Calculated properties

Cu3In2 in P-3m1, #164
functional: r²SCAN
cell volume V: 83.29 Å³
number of formula units Z: 1

YTiRuAg in P4mm, #99
functional: PBEsol
cell volume V (Z = 1): 72.38 Å³
volume per atom: 18.09 Å³

TiPN3 in Amm2
functional: PBE
cell volume V (10 atoms): 130.1 Å³

SrTi2GeO6 in P4/mmm, #123
functional: r²SCAN
cell volume V (Z = 1): 116.9 Å³

ordered Hf0.5Ti0.5O2 in Pmmn, #59
functional: SevenNet-0 (machine-learned potential)
cell volume V: 128.4 Å³
number of atoms in the cell: 12

BaAu5 in F-43m, #216
functional: r2SCAN+rVV10
cell volume V: 509.6 Å³
number of formula units Z: 4
volume per atom: 21.23 Å³

NbWS4 in Amm2, #38
functional: HSE06+D3(BJ)
remark: doubtful
cell volume V: 206.1 Å³
number of atoms in the cell: 12

Zr2Ti2CoIrSi4 in C222, #21
functional: BEEF-vdW
cell volume V: 315.7 Å³
number of formula units Z: 2

Ru6Ag6CuNi3 in Fmm2, #42
functional: r²SCAN
cell volume V (64 atoms): 910.8 Å³

Al2CS in I-42d, #122
functional: HSE06
cell volume V (16 atoms): 242.7 Å³

CsCr2F6 in P212121, #19
functional: r2SCAN+U
cell volume V (36 atoms): 649.8 Å³
volume per atom: 18.05 Å³

Ag4TiTe4 in I-42m
functional: HSE06
cell volume V (18 atoms): 536.0 Å³

Ag2ZnSiS2TeSe in Cm, #8
functional: r2SCAN-L
cell volume V (16 atoms): 381.9 Å³

Fr4ZnSb2 in R-3m, #166
functional: r2SCAN+rVV10
cell volume V (hexagonal axes, Z = 3): 1123 Å³
volume per atom: 53.47 Å³

La2TaN3O in Immm, #71
functional: HSE06
cell volume V (Z = 2): 206.1 Å³
volume per atom: 14.72 Å³

MgZn3Si4N8 in P1, #1
functional: PBE
cell volume V: 170.1 Å³
number of atoms in the cell: 16
volume per atom: 10.63 Å³